Simulation summary

r2SCAN run on hexagonal YNiP [#187] finished: states at the Fermi level = 0.51 per eV per atom
r2SCAN run on tetragonal Zr2NbGa [#123] finished: states at the Fermi level = 1.11 per eV per atom
r2SCAN run on tetragonal ZrCo2SiB [#107] finished: states at the Fermi level = 0.49 per eV per atom
r2SCAN run on cubic NbCoRhZn [#216] finished: states at the Fermi level = 0.41 per eV per atom
r2SCAN run on tetragonal YScRuPt [#99] finished: states at the Fermi level = 0.25 per eV per atom
r2SCAN run on LaPdAl2Ge [I4mm] finished: states at the Fermi level = 0.26 per eV per atom
r2SCAN run on orthorhombic Tm2AlSi2 [#71] finished: states at the Fermi level = 0.46 per eV per atom
r2SCAN run on orthorhombic Sc5HfAu6 [#71] finished: states at the Fermi level = 0.62 per eV per atom
r2SCAN run on tetragonal Zr2CoPt9 [#123] finished: states at the Fermi level = 0.59 per eV per atom
r2SCAN run on tetragonal La3Si2 [#127] finished: states at the Fermi level = 0.80 per eV per atom
r2SCAN run on Ag4GaAl2 [P3m1] finished: states at the Fermi level = 0.27 per eV per atom
r2SCAN run on KAuSn3 [I4mm] finished: states at the Fermi level = 0.40 per eV per atom
r2SCAN run on orthorhombic ScAu2Ge [#63] finished: states at the Fermi level = 0.36 per eV per atom
r2SCAN run on tetragonal Sc2Ru5ZnB2 [#127] finished: states at the Fermi level = 0.84 per eV per atom
r2SCAN run on tetragonal La3NiIn11 [#123] finished: states at the Fermi level = 0.45 per eV per atom
r2SCAN run on cubic YFe4Ga [#216] finished: states at the Fermi level = 0.67 per eV per atom
r2SCAN run on orthorhombic NiRuZnAl [#47] finished: states at the Fermi level = 0.42 per eV per atom
r2SCAN run on tetragonal Nb2Pd9Cu [#123] finished: states at the Fermi level = 0.30 per eV per atom
r2SCAN run on tetragonal SrGeN [#129] finished: states at the Fermi level = 0.20 per eV per atom
r2SCAN run on rhombohedral Mg4RhAg2 [#166] finished: states at the Fermi level = 0.40 per eV per atom
r2SCAN run on orthorhombic CePtAl [#62] finished: states at the Fermi level = 0.93 per eV per atom
r2SCAN run on orthorhombic V3FeGa2 [#65] finished: states at the Fermi level = 0.43 per eV per atom
r2SCAN run on Ga4Al3 [P63/m] finished: states at the Fermi level = 0.36 per eV per atom
r2SCAN run on tetragonal Ti4WAl3 [#123] finished: states at the Fermi level = 0.82 per eV per atom
r2SCAN run on tetragonal LaPdGeP [#129] finished: states at the Fermi level = 0.43 per eV per atom
r2SCAN run on monoclinic La6Zn2N [#14] finished: states at the Fermi level = 0.77 per eV per atom
r2SCAN run on tetragonal Y5Ag4Au [#123] finished: states at the Fermi level = 0.55 per eV per atom
r2SCAN+U run on Mg2MnIrO6 [R3] finished: states at the Fermi level = 0.27 per eV per atom
r2SCAN+U run on triclinic RbCu2SnF8 [#2] finished: states at the Fermi level = 0.28 per eV per atom
r2SCAN run on orthorhombic Sc2ZrGa4 [#71] finished: states at the Fermi level = 0.51 per eV per atom
r2SCAN run on tetragonal BaAuGa2Ge [#99] finished: states at the Fermi level = 0.36 per eV per atom
r2SCAN run on hexagonal Hf3Zr3FeTe2 [#189] finished: states at the Fermi level = 0.57 per eV per atom